| Compound | Space group | Method | Remark | Result |
|---|---|---|---|---|
| D022 TiAl₃ | I4/mmm | EAM (force field) | doubtful: it relaxed to a cell whose proportions differ from the given one's by over 8% | minimum optical phonon frequency ω_min at the Γ point (imaginary modes negative) 159.5 cm^-1 |
| NiMnTi₂O₆ | R3 | r2SCAN+U | - | cell volume per atom 10.5 Å3/atom |
| SrCa₂Sn₉ | P4/mmm | r2SCAN meta-GGA | - | ωp 4.55 eV; √⟨v_F²⟩ 9.02 ×10⁵ m/s; product of electrical resistivity ρ and carrier mean free path λ 23.2 ×10⁻¹⁶ Ω m²; minimum plasma energy ħω_p 4.54 eV; largest principal plasma frequency 4.57 eV; ρλ along the most favorable axis 23.1 ×10⁻¹⁶ Ω m² |
| Li₄SrP₂ | R3̄m | r2SCAN + spin-orbit coupling | - | energy separation of the spin-split valence bands 0.00 meV; α (VB spin splitting) 0.00 eV Å; conduction-electron spin splitting 0.00 meV; spin-splitting coefficient α for conduction electrons 0.00 eV Å |